DFT results

CrTiN2 in R-3m / PBEsol, harmonic / ratio of the lowest phonon gap's upper edge to its lower (1 if there is no gap) by PBEsol 1.21 / zero-point energy by PBEsol 70.8 meV per atom / vibrational entropy at 298 K by PBEsol 66.0 J/(mol K) / harmonic heat capacity per volume at 298 K by PBEsol 3.49 MJ/(m³·K)
orthorhombic LaRh5P3 in #63 / r²SCAN / energy above hull 76 meV/atom / cohesive energy 5.57 eV/atom / states at Fermi level 0.45 per eV per atom / unenhanced Sommerfeld coefficient 9.54 mJ/(mol K²) / density 8.69 g/cm³
tetragonal Sr2Ti2Sb2OF2 in #139 / r²SCAN / energy above hull 0.0 meV/atom / cohesive energy 5.00 eV/atom / states at Fermi level 0.02 per eV per atom / unenhanced Sommerfeld coefficient 0.54 mJ/(mol K²) / density 5.31 g/cm³ / formation energy with spin-orbit coupling -2.479 eV/atom
amorphous Nb35Al7Te58 oxide / r2SCAN+rVV10 (remark: a learned potential made the glass) / vibrational entropy at 300 K 2.61 k_B per atom / zero-point energy 67.4 meV/atom
monoclinic K3ScZr2S6 in #12 / r²SCAN / energy above hull 13 meV/atom / cohesive energy 4.81 eV/atom / states at Fermi level 0.41 per eV per atom / unenhanced Sommerfeld coefficient 11.5 mJ/(mol K²) / density 3.28 g/cm³
BaPd3P2 in C2/m / r²SCAN / energy above hull 45 meV/atom / cohesive energy 4.30 eV/atom / states at Fermi level 0.51 per eV per atom / unenhanced Sommerfeld coefficient 7.20 mJ/(mol K²) / density 7.33 g/cm³
tetragonal Ta5AlGe2 in #140 / r²SCAN / energy above hull 0.0 meV/atom / cohesive energy 6.80 eV/atom / states at Fermi level 0.18 per eV per atom / unenhanced Sommerfeld coefficient 3.36 mJ/(mol K²) / density 13.39 g/cm³ / formation energy with spin-orbit coupling -0.426 eV/atom
orthorhombic Ru3Ga2Al in #65 / PBEsol+DMFT / electronic heat capacity coefficient γ 14.832 mJ/(mol K²)
Zn7Rh in Fm-3m / PBEsol+DMFT / electronic heat capacity coefficient γ 6.080 mJ/(mol K²)
NbAu4 in I4/m, -2.4% uniaxial strain along [001], other dimensions held / PBEsol+DMFT / electronic heat capacity coefficient γ 15.970 mJ/(mol K²)
Ta5Mn in Cmmm, -4.5% biaxial strain in the (001) plane / PBEsol+DMFT / electronic heat capacity coefficient γ 16.692 mJ/(mol K²)
orthorhombic LaFe2C2 in #69 / PBEsol+DMFT / electronic heat capacity coefficient γ 8.435 mJ/(mol K²)